First-principles data

## V2Pt2Se5Te3 [P3m1]
rVV10 results
magnetization M: 0.21 μB/atom

## BiCrO4 [Cmcm, No. 63]
r2SCAN+U results
magnetization M: 0.00 μB/atom

## Ga3La3Th4 [Im-3m, No. 229]
DFT-r2SCAN results
remark: the magnetic order is undecided
magnetization M: 0.16 μB/atom

## Mn4Sb12Th [Im-3, No. 204]
DFT-r2SCAN results
magnetization M: 0.00 μB/atom

## Fe2Ga2S5 [P-3m1]
optB86b-vdW results
remark: not the ground state
magnetization M: 0.82 μB/atom

## GeSrTe2 [P4/mmm, No. 123]
r2SCAN+rVV10 results
magnetization M: 0.00 μB/atom

## BaF25Np6 [R-3m, No. 166]
r2SCAN+U results
magnetization M: 0.59 μB/atom

## ThMnSbN [P4/nmm]
DFT-r2SCAN results
magnetization M: 0.00 μB/atom

## H2HfMn2Ti2 [I4/mmm, No. 139]
DFT-r2SCAN results
magnetization M: 0.49 μB/atom

## Co3Ga2Ge [Cmmm, No. 65]
DFT-r2SCAN results
magnetization M: 0.32 μB/atom

## As2Co2CuO8 [P-1, No. 2]
r2SCAN+U results
magnetization M: 0.00 μB/atom

## H6MnNa3 [R-3, No. 148]
TASK results
magnetization M: 0.40 μB/atom